Ca4Nb2O9 (P21/c); HSE; cell volume (Z = 4): 765.6 Å³
cubic double perovskite Sr2CdWO6 (Fm-3m); PET-OMat-S+D3(BJ) (machine-learned potential); unit cell volume (Z = 4): 570.4 Å³; volume per atom: 14.26 Å³
BaCaZr$_2$O$_6$ (I$\bar{4}$2m); DFT-LDA; volume of the conventional unit cell: 268.9 Å³; number of atoms in the cell: 20; volume per atom: 13.45 Å³
RbNbO$_3$ (R3m); r²SCAN0; cell volume V (hexagonal axes): 201.3 Å³; number of formula units Z: 3
Pt8GeSi3 (Pm); GGA-PBEsol; unit-cell volume: 176.3 Å³; number of formula units Z: 1
VHfMoC$_3$ (P$\bar{3}$m1); r²SCAN; cell volume (Z = 2): 126.1 Å³; volume per atom: 10.51 Å³
TaTe$_2$ (P$\bar{6}$m2); r²SCAN+D3(BJ); cell volume (Z = 4): 323.0 Å³; volume per atom: 26.91 Å³
Cd3SeTe2 (P3m1); AM05; volume of the conventional unit cell: 195.4 Å³; number of atoms in the cell: 6
ordered Ga$_{0.25}$Al$_{0.75}$N (P3m1); PET-MAD-S 1.6+D3(BJ) (machine-learned potential); volume of the unit cell: 84.44 Å³; number of atoms in the cell: 8
MgZr$_4$Cu (P4/mmm); SevenNet-l3i5 (machine-learned potential); unit-cell volume (Z = 1): 128.1 Å³; volume per atom: 21.35 Å³
BN (F$\bar{4}$3m); PBE+D3; volume of the conventional unit cell: 47.23 Å³; number of atoms in the cell: 8
Pb$_4$Ti$_2$ZrSnO$_{12}$ (Fmm2); HSE; cell volume (80 atoms): 1076 Å³
CsRbFe$_2$F$_8$ (P4/nmm); PBE+U; unit cell volume: 401.0 Å³; number of formula units Z: 2
In2SeS (P-3m1); PET-OMAD-S+D3(BJ) (machine-learned potential); volume of the conventional unit cell (8 atoms): 208.5 Å³; volume per atom: 26.07 Å³
Ag$_3$Cd$_2$HgP$_3$S$_{12}$ (C2); GGA-PBEsol; cell volume V: 985.9 Å³; number of formula units Z: 2
Mn$_8$Cr (I4/mmm); DFT-LDA (remark: doubtful); unit cell volume: 183.8 Å³; number of formula units Z: 2
AlMo$_3$ (Immm); MACE-MPA-0 (machine-learned potential); unit-cell volume: 123.6 Å³; number of atoms in the cell: 8
Pt$_4$Co$_4$Ga (I4/mmm); HSEsol; volume of the unit cell (Z = 2): 245.2 Å³; volume per atom: 13.62 Å³
TiCu$_2$Al (Fm$\bar{3}$m); PET-OMAD-S (machine-learned potential); unit cell volume (16 atoms): 211.4 Å³
YCoMnF$_7$ (P6$_3$mc); r²SCAN+U; conventional cell volume (20 atoms): 316.2 Å³
CsVO$_3$ (Pbcm); r²SCAN; unit cell volume (20 atoms): 388.0 Å³
OsIrB (P2$_1$3); GGA-PBE; unit-cell volume (12 atoms): 146.6 Å³
In5AsSb4 (I-4); HSE; volume of the conventional unit cell (20 atoms): 672.6 Å³
Ba3Pd2Cu2 (C2/m); r²SCAN; unit cell volume (Z = 2): 396.8 Å³